r²SCAN+rVV10 with HSE06 band edges predicts that orthorhombic PtF4(010) on monoclinic ZrO2(110) has a valence offset (film less substrate) of -1.04 eV and a conduction offset (film less substrate) of -2.94 eV.